Calculated properties

At the r2SCAN+U level, Mn(HSO4)2 (manganese(II) hydrogen sulfate) in P21/c shows a net magnetization of 0.00 μB per atom.
At the HSE06+BSE level, GaAsO3 in R3m shows a refractive index at λ = 589 nm from the Bethe–Salpeter equation of 2.079.
At the r2SCAN+U+rVV10 shifted to the HSE06 gap level, CrCo2RbCl8 in R-3 shows an ordinary index no at 589 nm (E ⊥ c) of 1.93 and a refractive index n in the crystallographic c direction at λ = 589 nm of 1.96.
At the r2SCAN+rVV10 level, UBa2Tl2Se6 in C2/m shows an energy above hull (E_hull) of 81 meV/atom, a cohesive energy of the solid of 4.23 eV/atom, a mass per unit volume of 6.09 g cm⁻³ and a formation energy with SOC of -1.374 eV/atom.
According to MACE-MPA-0 (machine-learned potential), WMoO5 in C2/c (remark: without LO-TO splitting) has a top zone-centre optical mode of 849 1/cm.
According to PBEsol, a PdFeP(1 0 0) slab in P4/nmm (5.4 Å thick film) has a calculated bandgap of 0.00 eV.
At the r2SCAN level, PtNi7Si8 in P-1 (evaluated at temperature T = 600 K) (remark: metallic, and in good metals electrons carry most of the heat; the lattice part leaves out scattering by electrons, so may be too high) shows a κL along a in a single 100 nm grain of 2.0 W/(m K), a κL ∥ b (within one 100 nm grain) of 2.1 W/(m K) and a lattice thermal conductivity along the c axis within a single 100 nm grain of 1.9 W/(m K).
According to r2SCAN, Sc5Ge2Sb2 in Cmce has a Ge-site Vzz of 5.60 ×10²¹ V/m², an EFG asymmetry parameter η at the Ge site of 0.21, an unsigned quadrupole coupling constant (QCC) of Ge of 26.5 MHz, a highest nuclear quadrupole resonance frequency of germanium of 4.40 MHz, a Sb-site Vzz of -4.10 ×10²¹ V/m² and an EFG asymmetry parameter η at the Sb site of 0.55.
According to r2SCAN, tetragonal zircon BiVO4 in I41/amd (at 300 K) has a cubic anharmonicity of the forces at classical thermal amplitudes as a percentage of the harmonic term of 14, a Γ_4ph as a percentage of Γ_total for heat-carrying phonons of 20 and a tunnelling contribution as a percentage of thermal conductivity of 24.
At the HSE06 level, an interstitial fluorine atom in a-O71.43Nb28.57 (averaged over sites, EF = E_VBM, relative to F2 molecules) (remark: this method failed its lab check; a learned potential made the glass) shows a formation energy in charge state 0 of -0.71 eV and a formation energy in charge state -1 of 0.20 eV.
At the r2SCAN+rVV10 with HSE06 band edges level, rhombohedral Ni3C(01-12) on an orthorhombic MgTi2O5(001) substrate (remark: this method failed a lab check: a barrier's change between two metals on one substrate) shows a barrier height ΦBn of 0.77 eV and a barrier height ΦBp of 3.68 eV.
At the HSE06 + SOC level, hole-type charge carriers in Cd4MgO5 in I4/m shows a 600 K Seebeck coefficient when doped to 1e+18 carriers per cubic centimeter of 803 μV K⁻¹, a 600 K Seebeck coefficient when doped to 1e+19 carriers per cubic centimeter of 605 μV K⁻¹, a 600 K Seebeck coefficient when doped to 1e+20 carriers per cubic centimeter of 407 μV K⁻¹ and a 600 K Seebeck coefficient when doped to 1e+21 carriers per cubic centimeter of 213 μV K⁻¹.